Simulation summary

r²SCAN with HSE06 band edges run on Pr2O2Te (praseodymium oxytelluride) [I4/mmm, no. 139], N dopant on a Te site, Δμ at the growth limit of lowest defect ΔHf finished: defect formation energy of the 0 charge state for EF at the valence band edge = 2.60 eV, defect formation energy of the -1 charge state for EF at the valence band edge = 4.58 eV
r²SCAN+rVV10 with HSE06 band edges run on AlGaSb2 [R3m, no. 160], vanadium dopant on a Ga site, Δμ at the growth limit of lowest defect ΔHf finished: defect formation energy of the 0 charge state for EF at the valence band edge = 1.47 eV, defect formation energy of the -1 charge state for EF at the valence band edge = 2.29 eV, defect formation energy of the -2 charge state for EF at the valence band edge = 3.93 eV
r²SCAN with HSE06 band edges run on GaSc3O6 [R-3, no. 148], Sc-on-Ga antisite, 3b position, fractional coordinates 0, 0, 0.5, optimal growth conditions for forming the defect (remark: further charges may be stable) finished: defect formation energy of the 0 charge state for EF at the valence band edge = 0.04 eV
r²SCAN+rVV10 with HSE06 band edges run on SrThBr6 [Pmma], Y on Th's site, in the growth that favours it most (remark: further charges may be stable) finished: defect formation energy of the 0 charge state for EF at the valence band edge = 1.44 eV, defect formation energy of the -1 charge state for EF at the valence band edge = 2.34 eV
r²SCAN with HSE06 band edges run on Ag6W3O8(TeO3)4 [C2/c], Ag vacancy, site 8f at 0.18 0.18 0.98, in equilibrium with the phases into which the crystal would decompose (remark: further charges may be stable) finished: defect formation energy of the 0 charge state for EF at the valence band edge = 0.79 eV, defect formation energy of the -1 charge state for EF at the valence band edge = 1.68 eV
r²SCAN+rVV10 with HSE06 band edges run on Al2Mg2Se5 [P-3m1, no. 164], Se vacancy, 1a site at x = 0, y = 0, z = 0, growth conditions giving the lowest defect formation energy (remark: further charges may be stable) finished: defect formation energy of the +2 charge state for EF at the valence band edge = -1.28 eV
r²SCAN+rVV10 with HSE06 band edges run on NdTlS2 [R-3m, no. 166], native S interstitial, Δμ at the growth limit of lowest defect ΔHf (remark: further charges may be stable) finished: defect formation energy of the 0 charge state for EF at the valence band edge = 1.34 eV, defect formation energy of the -2 charge state for EF at the valence band edge = 3.68 eV
r²SCAN with HSE06 band edges run on scheelite-type dysprosium orthoniobate, Tb dopant on a Dy site, Δμ at the growth limit of lowest defect ΔHf (remark: further charges may be stable) finished: defect formation energy of the 0 charge state for EF at the valence band edge = -0.01 eV